First-principles data

Task: estimate the r2SCAN meta-GGA result for Pa₂CrSi₂ (Cmmm).
Answer: unit-cell volume (10 atoms) 199.5 Å³

Task: estimate the DFT (PBEsol) result for LiInS₂ (lithium thioindate) (P-3m1).
Answer: unit-cell volume (Z = 1) 73.77 Å³

Q: What does r2SCAN meta-GGA give for K4CdAs2 (R-3m)?
A: The unit-cell volume (hexagonal axes, Z = 3) is 807.3 Å³.

Task: estimate the r2SCAN meta-GGA result for Bi₂O₂Se (bismuth oxyselenide) (I4/mmm).
Answer: unit-cell volume (10 atoms) 186.6 Å³

Task: estimate the r2SCAN meta-GGA result for InSb (indium antimonide) (Cmcm).
Answer: unit-cell volume (Z = 12) 690.1 Å³

Q: What does PBE+U give for Pb₃VO₄F₃ (R3)?
A: The unit-cell volume (hexagonal axes, Z = 3) is 689.7 Å³.

Task: estimate the r2SCAN meta-GGA result for Hf5GaSn3 (P63/mcm).
Answer: unit-cell volume 371.9 Å³ and number of formula units Z 2

Task: estimate the DFT (PBEsol) result for AuCu2GaS4 (I-42m).
Answer: unit-cell volume (16 atoms) 303.6 Å³ and volume per atom 18.98 Å³

Q: What does PBE+U give for Sr₂RuFeO₆ (I4/mmm)?
A: The unit-cell volume is 248.6 Å³ and the number of atoms in the cell is 20.

Task: estimate the r²SCAN+rVV10 result for Sc₅AsTe₅ (C2/m).
Answer: unit-cell volume 572.7 Å³, number of atoms in the cell 22 and volume per atom 26.03 Å³

Q: What does DFT (PBE) give for ZnFeNiO₄ (Imma)?
A: The unit-cell volume (Z = 4) is 282.8 Å³.

Q: What does r2SCAN meta-GGA give for InCoF₆ (R-3)?
A: The unit-cell volume (hexagonal axes) is 313.9 Å³ and the number of atoms in the cell is 24.